r²SCAN gives a neutral zinc vacancy in La6Pd13Zn4 (Im-3m) (Zn-rich conditions) a unrelaxed formation energy of 1.84 eV and a change of net moment of 0.0 μB.

r²SCAN predicts that a neutral Ca vacancy in CaZn2Si2 (I4/mmm) (Ca-rich) has a unrelaxed formation energy of 2.34 eV.

r²SCAN gives a neutral palladium vacancy in ScPdZn (Cmcm) (Pd-rich conditions) a unrelaxed formation energy of 2.49 eV and a change of net moment of 0.0 μB.

r²SCAN predicts that a neutral oxygen vacancy in Cu3GeO2(PO4)2 (P21/m) (Wyckoff position 4f at (0.11, 0.07, 0.83), in the O-rich limit) has a unrelaxed formation energy of 3.84 eV and a change of net moment of 0.0 μB.

r²SCAN predicts that a neutral tin vacancy in Ba3Al2Sn2 (Immm) (Sn-rich conditions) has a unrelaxed formation energy of 2.99 eV.

r2SCAN+rVV10 gives a neutral Se vacancy in In4Se3S (P63mc) (site 2b at 1/3 2/3 0.96, Se-rich) a unrelaxed formation energy of 2.98 eV and a change of net moment of 0.0 μB.